Calculated properties

Formula; Space group; Theory; Remark; B/G ratio; Longitudinal sound velocity [km/s]; Transverse wave speed cT [km/s]; Debye velocity [km/s]; Debye temperature θD [K]; Minimum lattice thermal conductivity [W/m-K]
Nb₃Se₆Sr; P6₃/mcm, No. 193; r²SCAN+rVV10; metallic, and in good metals electrons carry most of the heat; 1.66; 4.30; 2.48; 2.76; 281; 0.61